DFT results

1. CsRb2At3 (#164), +1% biaxial (0001) strain at constant perpendicular cell length: DFT-PBEsol lowest optical-branch frequency at the BZ center (negative for an imaginary mode) 28.57 cm⁻¹, mean clamped-ion dielectric constant 3.138, n_avg (long-wavelength limit, mean over directions) 1.771, double refraction (n_e − n_o) 0.002
2. SrRhBi2 (#63): r2SCAN+rVV10 nearest-neighbour Rh–Bi distance 2.62 angstrom, nearest-neighbour Sr–Bi distance 3.51 angstrom
3. Li2BaCd2Ge2 (#166): DFT (r2SCAN) (remark: metallic, and in good metals electrons carry most of the heat) ratio of bulk to shear moduli (K/G) 1.42, longitudinal speed of sound 3.83 km s⁻¹, transverse elastic wave velocity v_t 2.31 km s⁻¹, mean sound speed 2.56 km s⁻¹, T_Debye 268 K, minimal lattice thermal conductivity (k_min) 0.58 W/m-K
4. Ag3PO4 (#31): r2SCAN + SOC (remark: The undoped crystal's own electrons and holes change the coefficient by 10 μV/K or more up to 10¹⁹ per cm³ at 600 K and up to 10²⁰ at 900 K, and the second set's often at heavier doping and lower temperature too. Those values, of which some even have their sign reversed, hang on the gap, and on giving electrons and holes the same relaxation time. r2SCAN usually makes a gap too narrow. HSE06 gives these bands a gap of 1.85 eV) Seebeck coefficient S_a of the undoped material at 600 K -543 uV/K, Seebeck coefficient S_a of the undoped material at 900 K -371 uV/K, Seebeck coefficient S_b of the undoped material at 600 K -350 uV/K, Seebeck coefficient S_b of the undoped material at 900 K -255 uV/K, Seebeck coefficient along c at zero doping and T = 600 K -544 uV/K, Seebeck coefficient along c at zero doping and T = 900 K -371 uV/K
5. La6Co2Ag (#71): DFT (r2SCAN) heat of formation -0.08 eV per atom
6. CaRh4Si3 (#123): DFT (r2SCAN) (remark: metallic, and in good metals electrons carry most of the heat) ratio of bulk to shear moduli (K/G) 2.12, longitudinal speed of sound 5.92 km s⁻¹, transverse elastic wave velocity v_t 3.18 km s⁻¹, mean sound speed 3.56 km s⁻¹, T_Debye 422 K, minimal lattice thermal conductivity (k_min) 1.1 W/m-K
7. Cd4ZnS5 (R3m): r2SCAN + SOC Seebeck coefficient S_a of the undoped material at 900 K -620 uV/K, Seebeck coefficient along c at zero doping and T = 900 K -834 uV/K
8. Hg2GeO4 (#70), N substituting for O, assuming phase equilibrium with the bulk decomposition products: r2SCAN+rVV10 with HSE06 band edges formation energy (E_F = E_g/2) 4.20 eV
9. YMg3Al8 (#156): DFT (r2SCAN) bandwidth of hyperbolic dispersion 0.00 eV, mean imaginary part of the interband dielectric function from 800 to 2500 nm 91
10. B8O (Cm): hybrid DFT (HSE06) calculated bandgap energy 3.15 eV
11. Co2P (I4/mmm): DFT (r2SCAN) Hill shear modulus 122.0 GPa, polycrystalline Young's modulus (Hill) 313.5 GPa, ν (Hill average) 0.285, speed of sound (longitudinal, polycrystalline) 7.393 km s⁻¹, shear sound speed (polycrystalline) 4.053 km s⁻¹, θ_D from elastic constants 603.2 K
12. Sr2Ru2Ga2C (C2/m): DFT (r2SCAN) V_zz at the C nucleus -3.30 ×10²¹ V/m², electric field gradient asymmetry η at the carbon nucleus 0.22
13. Li2(OH)I (Pnma), interstitial H, in the growth that favours it most: r2SCAN with HSE06 band edges formation energy (E_F = E_g/2) 1.76 eV
14. TlV(SO4)2 (#147): r2SCAN+U effective DOS N_v (T = 300 K) 5.7e+20 cm⁻³, E(VB) − E(VB−1) in the spin channel of the valence-band maximum 0.11 eV, absolute energy difference between the majority- and minority-spin VBMs 1.25 eV
15. Sr2Cr2O7 (#12): r2SCAN+U nearest-neighbour Cr–O distance 1.67 angstrom, nearest-neighbour Sr–O distance 2.49 angstrom
16. BaCaAu2Ag2 (#164), under 2 GPa pressure: r2SCAN+D3(BJ) N(E) within ~0.2 eV of E_F 0.286 states/eV per atom